Simulation summary

SrSnGe in #194 | DFT (r2SCAN) | maximum ρλ over the transport axes 95.5 ×10⁻¹⁶ Ω m²
Fe4Co3 in #166 | DFT (r2SCAN) | maximum ρλ over the transport axes 11.4 ×10⁻¹⁶ Ω m² | spin polarization of the current 79 %
Sc2MgS in #160 | DFT (r2SCAN) | maximum ρλ over the transport axes 29.0 ×10⁻¹⁶ Ω m²
TiVMoCo in #99 | DFT (r2SCAN) | maximum ρλ over the transport axes 29.1 ×10⁻¹⁶ Ω m²
La3Pd2Au4 in #12 | DFT (r2SCAN) | maximum ρλ over the transport axes 21.3 ×10⁻¹⁶ Ω m²
Ba6PS4 in #63 | r2SCAN+rVV10 | maximum ρλ over the transport axes 322 ×10⁻¹⁶ Ω m² | spin polarization of the current 9 %
NiInO3 in #62 | r2SCAN+U | maximum ρλ over the transport axes 48.7 ×10⁻¹⁶ Ω m² | spin polarization of the current 100 %
CaYCu4Si4 in #123 | DFT (r2SCAN) | maximum ρλ over the transport axes 17.1 ×10⁻¹⁶ Ω m²
CaCoIn5 in #123 | DFT (r2SCAN) | maximum ρλ over the transport axes 26.7 ×10⁻¹⁶ Ω m²
La4Ni2GaGe4 in #12 | DFT (r2SCAN) | maximum ρλ over the transport axes 44.3 ×10⁻¹⁶ Ω m²
CoNi2Rh in I4/mmm | DFT (r2SCAN) | maximum ρλ over the transport axes 7.13 ×10⁻¹⁶ Ω m² | spin polarization of the current 26 %
Sc3ZrIr4 in R-3m | DFT (r2SCAN) | maximum ρλ over the transport axes 13.8 ×10⁻¹⁶ Ω m² | spin polarization of the current 76 %
La2Au3InGa4 in #115 | DFT (r2SCAN) | maximum ρλ over the transport axes 31.9 ×10⁻¹⁶ Ω m²
LaCoNi2Ga4 in R-3m | DFT (r2SCAN) | maximum ρλ over the transport axes 31.6 ×10⁻¹⁶ Ω m²
Zr3VSe6 in #148 | DFT (r2SCAN) | maximum ρλ over the transport axes 428 ×10⁻¹⁶ Ω m²
CrSeS in #11 | r2SCAN+rVV10 | maximum ρλ over the transport axes 27.5 ×10⁻¹⁶ Ω m² | spin polarization of the current 26 %